formula & space group & theory & result \\
\hline
Ba$_{2}$HOI & Cmme, no. 67 & r2SCAN+rVV10 & cell volume V (20 atoms) 560.6 Å³ \\
MgTiTe & P4/nmm & r2SCAN+rVV10 & cell volume V (Z = 2) 126.4 Å³ \\
La5Ge3 & P63/mcm & optB88-vdW & cell volume V (16 atoms) 483.5 Å³ \\
Nb$_{4}$CN$_{3}$ & Pm-3m, no. 221 & GGA-PBEsol & cell volume V (8 atoms) 85.06 Å³; volume per atom 10.63 Å³ \\
Sc$_{3}$Au$_{2}$Zn & P4/mmm, no. 123 & r²SCAN & cell volume V (6 atoms) 114.6 Å³ \\
V$_{2}$NbTa$_{2}$C$_{5}$ & Immm, no. 71 & SevenNet-l3i5 (machine-learned potential) & cell volume V 211.4 Å³; number of formula units Z 2 \\
Ti3Pt3Ge2Si & P3m1 & PET-OMat-S (machine-learned potential) & cell volume V (Z = 1) 158.6 Å³ \\
RuTeSe & Pmn2$_{1}$, no. 31 & r²SCAN & cell volume V 124.4 Å³; number of atoms in the cell 6 \\
molybdenum & - & GGA-PBEsol & cell volume V (2 atoms) 30.71 Å³ \\
CoCu$_{3}$Al$_{5}$ & I-4m2, no. 119 & EAM (force field) & cell volume V 295.7 Å³; number of atoms in the cell 18 \\
RhPtAg$_{2}$Cd$_{4}$ & P4/mmm, no. 123 & r2SCAN+rVV10 & cell volume V 138.9 Å³; number of formula units Z 1 \\
NaCl-type stannous selenide & - & PET-OMAD-S (machine-learned potential) & cell volume V 210.3 Å³; number of atoms in the cell 8 \\
NaLiSb2Se4 & Pmm2 & GGA-PBEsol & cell volume V 192.1 Å³; number of atoms in the cell 8; volume per atom 24.02 Å³ \\
La$_{2}$CoGaO$_{6}$ & C2/m, no. 12 & r2SCAN+rVV10 & cell volume V (20 atoms) 224.8 Å³ \\
Mg3Te2Se & Cc & HSE & cell volume V 745.9 Å³; number of formula units Z 4 \\
Ba$_{2}$VO$_{4}$ & I4/mmm, no. 139 & rMS-RPBEl & cell volume V (Z = 2) 218.8 Å³ \\
ferroelectric lithium metatantalate & - & GGA-PBE & cell volume V (hexagonal axes) 324.6 Å³; number of formula units Z 6 \\
Ga$_{2}$Al$_{2}$N$_{3}$Sb & Cm, no. 8 & GGA-PBEsol & cell volume V (Z = 2) 242.6 Å³ \\
Cu$_{2}$CdSiSeS$_{3}$ & Cm, no. 8 & r²SCAN & cell volume V (16 atoms) 317.8 Å³ \\
Cd(C5H3O2N2)(N3) & P21/c & r²SCAN & cell volume V (64 atoms) 875.5 Å³ \\
Na$_{2}$HgSnSe$_{4}$ & I-42m, no. 121 & GGA-PBEsol & cell volume V 396.7 Å³; number of formula units Z 2; volume per atom 24.79 Å³ \\
YbAlAsO & Pmc2$_{1}$, no. 26 & r²SCAN & cell volume V (Z = 2) 157.6 Å³ \\
Ca$_{2}$Mn$_{2}$N & P4/mmm, no. 123 & CHGNet 0.3.0 (machine-learned potential) & cell volume V (5 atoms) 96.97 Å³ \\
AgBi & P6$_{3}$/mmc, no. 194 & r2SCAN+rVV10 & cell volume V (4 atoms) 100.6 Å³; volume per atom 25.15 Å³ \\
InGaPAs & R3m, no. 160 & GGA-PBEsol & cell volume V (hexagonal axes) 288.6 Å³; number of formula units Z 3 \\
RhCoAs & Pnma, no. 62 & MACE-MPA-0 (machine-learned potential) & cell volume V (Z = 4) 158.2 Å³ \\
α-lithium aluminium oxide & R-3m, no. 166 & vdW-DF-C09 & cell volume V (hexagonal axes, Z = 3) 98.72 Å³; volume per atom 8.227 Å³ \\
Rb$_{2}$SnZn$_{2}$Te$_{4}$ & C2/m, no. 12 & r2SCAN+SOC & cell volume V 622.0 Å³; number of atoms in the cell 18 \\
K4OBrI & I4mm & SCAN+rVV10 & cell volume V (Z = 2) 448.6 Å³ \\
cubic potassium cadmium trifluoride & - & SevenNet-0 (machine-learned potential) & cell volume V 89.61 Å³; number of atoms in the cell 5 \\
SnSi$_{4}$C$_{5}$ & Cm, no. 8 & GGA-PBEsol & cell volume V 226.0 Å³; number of formula units Z 2 \\
Nb$_{2}$PtCo$_{3}$ & R-3m, no. 166 & GGA-PBEsol & cell volume V (hexagonal axes) 237.8 Å³; number of atoms in the cell 18 \\